r²SCAN run on V5W4 (#139) finished: unit cell volume (18 atoms) = 259.9 Å³, volume per atom = 14.44 Å³
HSEsol run on Cd2Zn4(NH2)3F9 (#31) finished: unit cell volume = 579.4 Å³, number of atoms in the cell = 48, volume per atom = 12.07 Å³
PBE run on NaNbS2 (#194) finished: unit cell volume = 144.6 Å³, number of formula units Z = 2
PBEsol run on LiAg2Al (#225) finished: unit cell volume = 242.7 Å³, number of atoms in the cell = 16
r2SCAN+rVV10 run on Ti3AlP4 (#156) finished: unit cell volume (Z = 10) = 1314 Å³
r²SCAN run on Y2CoAuAl4 (#38) finished: unit cell volume (16 atoms) = 299.8 Å³, volume per atom = 18.74 Å³
r²SCAN run on LaFe2Ga2 (#139) finished: unit cell volume (10 atoms) = 187.1 Å³
PBEsol run on BeAg2SiSe4 (#82) finished: unit cell volume = 348.4 Å³, number of atoms in the cell = 16
MACE-MPA-0 (machine-learned potential) run on Mg2Zn3CdO6 (#8) finished: unit cell volume = 311.9 Å³, number of formula units Z = 2, volume per atom = 13.00 Å³
PBEsol run on Zr2CuAl (#47) finished: unit cell volume (4 atoms) = 70.56 Å³, volume per atom = 17.64 Å³
PBEsol run on HZO (HfZrO4) (#88) finished: unit cell volume (24 atoms) = 262.7 Å³
WC run on CaSnSSe (#25) (remark: doubtful) finished: unit cell volume = 99.39 Å³, number of atoms in the cell = 4
MACE-MPA-0 (machine-learned potential) run on Nb2Co3Sn (#194) finished: unit cell volume (Z = 2) = 173.5 Å³
r2SCAN+SOC run on Rb3Na3As2 (R-3m) finished: unit cell volume (hexagonal axes) = 899.9 Å³, number of atoms in the cell = 24, volume per atom = 37.50 Å³
r2SCAN+rVV10 run on BaSn2P2 (#166) finished: unit cell volume (hexagonal axes, 15 atoms) = 410.4 Å³
LDA run on YScAlN3 (P2/m) finished: unit cell volume (12 atoms) = 132.3 Å³, volume per atom = 11.02 Å³
PBEsol run on Ag5PS4I2 (#38) finished: unit cell volume = 551.5 Å³, number of formula units Z = 2
MACE-MPA-0 (machine-learned potential) run on MnSnSe3 (R3) finished: unit cell volume (hexagonal axes, 30 atoms) = 745.5 Å³, volume per atom = 24.85 Å³
r2SCAN+D3(BJ) run on CuSF (#12) finished: unit cell volume = 171.9 Å³, number of atoms in the cell = 12, volume per atom = 14.32 Å³
HSEsol run on Cs2SnGeCl6 (R3m) finished: unit cell volume (hexagonal axes) = 983.4 Å³, number of formula units Z = 3, volume per atom = 32.78 Å³
r2SCAN+rVV10 run on In5Se8 (F-43m) finished: unit cell volume (52 atoms) = 1388 Å³
vdW-DF3-opt2 run on Cd3S2Se (Immm) finished: unit cell volume = 254.8 Å³, number of formula units Z = 2
PBE run on PrNi4Ge (#65) finished: unit cell volume (Z = 2) = 177.7 Å³
PBEsol run on PtGe2SeTe2 (Imm2) finished: unit cell volume = 288.1 Å³, number of formula units Z = 2
r2SCAN+rVV10 run on Bi2PoTe2 (C2/m) finished: unit cell volume = 711.4 Å³, number of atoms in the cell = 20
PET-OMAD-S (machine-learned potential) run on MgHf2Ir3 (#123) (remark: doubtful: it relaxed to a cell whose proportions differ from the given one's by over 8%) finished: unit cell volume (Z = 1) = 98.52 Å³
BLYP run on cubic Ba2BiTaO6 (#225) finished: unit cell volume (Z = 4) = 683.0 Å³
r²SCAN run on TiCuGe (#129) finished: unit cell volume = 86.71 Å³, number of formula units Z = 2
r²SCAN run on hexagonal lanthanum oxysulfide (#164) finished: unit cell volume = 99.01 Å³, number of formula units Z = 1
r²SCAN run on BaS9 (#1) finished: unit cell volume (Z = 1) = 297.9 Å³
r2SCAN+rVV10 run on radium telluride (RaTe) (#225) finished: unit cell volume (Z = 4) = 375.6 Å³
r2SCAN+U run on rhombohedral bismuth ferrite finished: unit cell volume (hexagonal axes) = 375.9 Å³, number of formula units Z = 6, volume per atom = 12.53 Å³